First-principles data

r2SCAN run on Pb2Si3C3Sn2 [R3m] finished: unit cell volume (hexagonal axes) = 604.4 Å³, number of formula units Z = 3, volume per atom = 20.15 Å³